{"formula": "Mg2Zn3SeS4", "sg": "I-4m2, #119", "case": "Zn monovacancy, 2a (0, 0, 0)", "xc": "r2SCAN with HSE06 band edges", "remark": "further charges may be stable", "transition level (4+/2+) above Ev [eV]": 0.01, "transition level (4+/2+) below Ec [eV]": 3.52, "transition level (2+/0) above Ev [eV]": 0.78, "transition level (2+/0) below Ec [eV]": 2.75, "double acceptor level (-/2-) above Ev [eV]": 1.57, "double acceptor level (-/2-) below Ec [eV]": 1.96}
{"formula": "Hf2TiS6", "sg": "C2/m, #12", "case": "Ti on the Hf site", "xc": "DFT-HSE06", "acceptor level (0/-) above Ev [eV]": 1.30, "acceptor level (0/-) below Ec [eV]": 0.01}
{"formula": "Li3AlN2", "sg": "Ia-3, #206", "case": "interstitial H", "xc": "r2SCAN with HSE06 band edges", "remark": "further charges may be stable", "transition level (+/-) above Ev [eV]": 2.85, "transition level (+/-) below Ec [eV]": 1.30}
{"formula": "Ba3Nb2O2(PO4)4", "sg": "P-1, #2", "case": "native O interstitial", "xc": "DD-RSH-CAM", "triple donor level (3+/2+) above Ev [eV]": 1.81, "triple donor level (3+/2+) below Ec [eV]": 5.40, "double donor level (2+/+) above Ev [eV]": 1.86, "double donor level (2+/+) below Ec [eV]": 5.35, "donor level (+/0) above Ev [eV]": 2.83, "donor level (+/0) below Ec [eV]": 4.38}
{"formula": "Ba2LaTaO6", "sg": "C2/m, #12", "case": "substitutional N impurity at the O site, 8j site at (0.04, 0.27, 0.31)", "xc": "DFT-HSE06", "remark": "further charges may be stable", "triple donor level (3+/2+) above Ev [eV]": 1.39, "triple donor level (3+/2+) below Ec [eV]": 3.70, "double donor level (2+/+) above Ev [eV]": 1.96, "double donor level (2+/+) below Ec [eV]": 3.14, "transition level (+/-) above Ev [eV]": 2.11, "transition level (+/-) below Ec [eV]": 2.99}
{"formula": "Y4Hf3O12", "sg": "P-1, #2", "case": "substitutional Mg impurity at the Y site, 2i Wyckoff site with reduced coordinates (0.11, 0.13, 0.4)", "xc": "DFT-HSE06", "transition level (+/-) above Ev [eV]": 1.16, "transition level (+/-) below Ec [eV]": 4.96}
{"formula": "NdBi2O4I", "sg": "P4/mmm", "case": "Co on Nd's site", "xc": "DD-RSH-CAM", "remark": "4f levels left out", "acceptor level (0/-) above Ev [eV]": 0.41, "acceptor level (0/-) below Ec [eV]": 2.05}
{"formula": "o-HfO2", "sg": "Pca21, #29", "case": "substitutional Ta impurity at the Hf site next to a substitutional Y impurity at the Hf site", "xc": "DFT-HSE06", "remark": "some electrons of Ta_Hf–Y_Hf(-3) may be the host's own; some electrons of Ta_Hf–Y_Hf(-4) may be the host's own", "transition level (3-/4-) above Ev [eV]": 5.50, "transition level (3-/4-) below Ec [eV]": 0.58}
{"formula": "LaY3O6", "sg": "C2, #5", "case": "substitutional N impurity at the O site, Wyck. 4c, x/a = 0.16, y/b = 0.41, z/c = 0.02", "xc": "r2SCAN with HSE06 band edges", "remark": "further charges may be stable", "transition level (2+/0) above Ev [eV]": 1.66, "transition level (2+/0) below Ec [eV]": 3.54, "acceptor level (0/-) above Ev [eV]": 2.30, "acceptor level (0/-) below Ec [eV]": 2.89}
{"formula": "CH10AlFN2O6P2", "sg": "Cmcm, #63", "case": "O monovacancy, Wyck. 16h, x/a = 0.08, y/b = 0.16, z/c = 0.57", "xc": "r2SCAN+rVV10 with HSE06 band edges", "remark": "further charges may be stable", "double donor level (2+/+) above Ev [eV]": 1.68, "double donor level (2+/+) below Ec [eV]": 5.66, "donor level (+/0) above Ev [eV]": 2.76, "donor level (+/0) below Ec [eV]": 4.58}
{"formula": "Al2MoO6", "sg": "P42/mnm", "case": "O vacancy, site 8j at 0.3 0.3 0.33", "xc": "r2SCAN with HSE06 band edges", "remark": "further charges may be stable", "double donor level (2+/+) above Ev [eV]": 1.77, "double donor level (2+/+) below Ec [eV]": 0.44}
{"formula": "CuAlBr4", "sg": "P-42c", "case": "Al on Cu's site", "xc": "DFT-HSE06", "remark": "further charges may be stable", "transition level (2+/0) above Ev [eV]": 1.55, "transition level (2+/0) below Ec [eV]": 2.44}
{"formula": "LaSi2P6", "sg": "Cmc21", "case": "Se on P's site, site 8b at 0.21 0.12 0.04", "xc": "DFT-HSE06", "transition level (+/-) above Ev [eV]": 1.24, "transition level (+/-) below Ec [eV]": 0.22}
{"formula": "two-layer pseudowollastonite (CaSiO3)", "case": "substitutional Li impurity at the Ca site, frac. coords [0.09, 0.24, 0.5], Wyckoff symbol 8f", "xc": "r2SCAN with HSE06 band edges", "remark": "further charges may be stable", "acceptor level (0/-) above Ev [eV]": 1.85, "acceptor level (0/-) below Ec [eV]": 4.69}
{"formula": "ordered Cd0.5Zn0.5Te", "sg": "R3m, #160", "case": "substitutional N impurity at the Te site, 3a (0, 0, 0.62)", "xc": "r2SCAN+rVV10 with HSE06 band edges", "acceptor level (0/-) above Ev [eV]": 0.06, "acceptor level (0/-) below Ec [eV]": 1.62}
{"formula": "ZrSi2O6", "sg": "C2/c, #15", "case": "substitutional P impurity at the Si site", "xc": "DFT-HSE06", "remark": "further charges may be stable", "donor level (+/0) above Ev [eV]": 5.71, "donor level (+/0) below Ec [eV]": 1.07, "acceptor level (0/-) above Ev [eV]": 5.80, "acceptor level (0/-) below Ec [eV]": 0.99}